| Compound | Symmetry | Theory | Remark | Result |
|---|---|---|---|---|
| MgZr3 | Pm-3m | CHGNet 0.3.0 (machine-learned potential) | - | volume of the unit cell 90.24 Å³; number of formula units Z 1 |
| magnesium metavanadate (MgV₂O₆) | C2/c | r²SCAN | - | cell volume 485.6 Å³; number of atoms in the cell 36 |
| thorium nitride fluoride (ThNF) | R3̄m | r²SCAN+rVV10 | - | unit-cell volume (hexagonal axes, Z = 6) 279.9 Å³ |
| FeCoNi | I4mm | GGA-PBE | - | unit cell volume (Z = 2) 67.18 Å³; volume per atom 11.20 Å³ |
| Y2VPO8 | I-4m2 | DFT-LDA | - | volume of the unit cell 291.6 Å³; number of formula units Z 2 |
| Pd₂Be₃B | P6₃/mmc | r²SCAN | - | unit cell volume 114.7 Å³; number of atoms in the cell 12; volume per atom 9.560 Å³ |
| FePtGa₂ | P4/mmm | GGA-PBE | - | volume of the unit cell (Z = 1) 54.63 Å³ |
| HfZrRh₂Sb₂ | R3m | DFT-LDA | - | cell volume (hexagonal axes, 18 atoms) 356.4 Å³ |
| Sc₂RuIr | P4/mmm | r²SCAN | - | cell volume 65.52 Å³; number of atoms in the cell 4 |
| LaTi₆O₁₂ | C2/m | HSE | - | conventional cell volume (Z = 4) 877.8 Å³ |
| Rb₃KCu₂P₂ | Pm | GGA-PBEsol | - | conventional cell volume 221.1 Å³; number of formula units Z 1 |
| β1-Cu₃Al | - | GGA-PBEsol | - | unit cell volume 193.0 Å³; number of atoms in the cell 16 |
| Ti₄C₃Si | P6₃/mmc | GGA-PBEsol | - | volume of the unit cell 180.7 Å³; number of formula units Z 2 |
| SnMoS₄ | P3m1 | rev-vdW-DF2 | - | volume of the unit cell 122.5 Å³; number of formula units Z 1; volume per atom 20.41 Å³ |
| dhcp copper | - | r²SCAN | - | unit cell volume 45.75 Å³; number of atoms in the cell 4; volume per atom 11.44 Å³ |
| iron monoxide (FeO) | P4₂/mmc | r²SCAN | not the ground state; doubtful: the cell isn't fully relaxed | unit cell volume (Z = 2) 40.23 Å³ |